DFT results

Mg2GeO4 (space group Fd-3m) was studied in SevenNet-0+D3(BJ) (machine-learned potential), where its unit cell volume equals 569.1 Å³, its number of atoms in the cell equals 56 and its volume per atom equals 10.16 Å³. ScHfZr2N (space group P4/mmm) was studied in r2SCAN, where its unit cell volume equals 94.20 Å³, its number of atoms in the cell equals 5 and its volume per atom equals 18.84 Å³. Within r²SCAN+rVV10, Sn(NH3)Br2 (space group Cm) is found to have a unit cell volume of 260.4 Å³, a number of formula units Z of 2 and a volume per atom of 18.60 Å³. KCO (space group I4/mmm) was studied in HSE06, where its unit cell volume (12 atoms) equals 200.7 Å³. Within r²SCAN+D4, PBr2Cl (space group P-1) is found to have a unit cell volume of 257.4 Å³ and a number of atoms in the cell of 8. NaLaIn2Cl6 (space group R3) was studied in PET-OMAD-S (machine-learned potential), where its unit cell volume (hexagonal axes) equals 925.9 Å³, its number of atoms in the cell equals 30 and its volume per atom equals 30.86 Å³. Sc2S2Se (space group Immm) was studied in PET-MAD-S 1.6 (machine-learned potential), where its unit cell volume equals 228.8 Å³, its number of formula units Z equals 2 and its volume per atom equals 22.88 Å³. ZrTa2C (space group Cmmm) was studied in HSE06, where its unit cell volume (8 atoms) equals 129.6 Å³. MgScTi2CN3 (space group R3m) was studied in r2SCAN, where its unit cell volume (hexagonal axes) equals 247.4 Å³ and its number of formula units Z equals 3. Within r²SCAN+rVV10, Ta2WS5Se (space group Cm) is found to have a unit cell volume of 349.5 Å³, a number of atoms in the cell of 18 and a volume per atom of 19.41 Å³. Mg3Hf5ZrN3 (space group Cm) was studied in PET-OMAD-S (machine-learned potential), where its unit cell volume (Z = 2) equals 404.4 Å³ and its volume per atom equals 16.85 Å³. half-Heusler ErPdBi was studied in PBEsol, where its unit cell volume equals 293.2 Å³, its number of atoms in the cell equals 12 and its volume per atom equals 24.43 Å³. LaGa3 (space group Pm-3m) was studied in r2SCAN, where its unit cell volume equals 88.02 Å³ and its number of formula units Z equals 1. SrAlF5 (space group P21/c) was studied in r2SCAN, where its unit cell volume (56 atoms) equals 707.8 Å³. TiVC (space group P4/nmm) was studied in HSE06, where its unit cell volume equals 68.47 Å³, its number of atoms in the cell equals 6 and its volume per atom equals 11.41 Å³. ordered Bi2S0.5Se2.5 (space group C2/m) was studied in PBEsol, where its unit cell volume equals 588.5 Å³ and its number of atoms in the cell equals 20. RbTl2TaS4 (space group I-42m) was studied in r2SCAN, where its unit cell volume equals 483.5 Å³ and its number of formula units Z equals 2. Fe3O2F5 (space group P21/c) was studied in HSE06, where its unit cell volume (Z = 4) equals 467.6 Å³. Within LDA, In5P4Sb (space group I-4m2) is found to have a unit cell volume of 532.8 Å³, a number of formula units Z of 2 and a volume per atom of 26.64 Å³. Within r²SCAN+rVV10, CdAsP (space group I212121) is found to have a unit cell volume of 280.7 Å³ and a number of atoms in the cell of 12. CuAl4GaO8 (space group R3m) was studied in r2SCAN, where its unit cell volume (hexagonal axes, Z = 3) equals 395.8 Å³ and its volume per atom equals 9.424 Å³. Within MEAM (force field), Mn5NiCo4 (space group P4/mmm) is found to have a unit cell volume of 114.2 Å³ and a number of atoms in the cell of 10. Within OFR2, ScNiC2 (space group P4/nmm) is found to have a unit cell volume (Z = 2) of 80.86 Å³. Cs2K2CdAsP (space group R3m) was studied in r2SCAN, where its unit cell volume (hexagonal axes, Z = 3) equals 891.0 Å³. Within r²SCAN+rVV10, NaBaCdAs2 (space group C2/m) is found to have a unit cell volume of 551.6 Å³ and a number of formula units Z of 4. TiNbCAs (space group P63mc) was studied in r2SCAN, where its unit cell volume (8 atoms) equals 110.2 Å³. Within LDA, MgBi4O8 (space group P-1) is found to have a unit cell volume of 190.6 Å³, a number of atoms in the cell of 13 and a volume per atom of 14.66 Å³. Within PBEsol, ordered GeS0.25Se0.5Te0.25 (space group Cm) is found to have a unit cell volume of 358.0 Å³, a number of atoms in the cell of 16 and a volume per atom of 22.38 Å³. Within rVV10, C4Se6 (space group P21/c) is found to have a unit cell volume (Z = 2) of 446.8 Å³ and a volume per atom of 22.34 Å³. Within r²SCAN+D3(BJ)-ATM, 10H-zinc sulfide (space group P63mc) is found to have a unit cell volume (Z = 10) of 387.1 Å³. Within r2SCAN, CaAl2SiO6 (space group C2/c) is found to have a unit cell volume (Z = 4) of 541.2 Å³. Within PET-OMat-S (machine-learned potential), D024 HfPt3 (space group P63/mmc) is found to have a unit cell volume of 261.5 Å³ and a number of atoms in the cell of 16.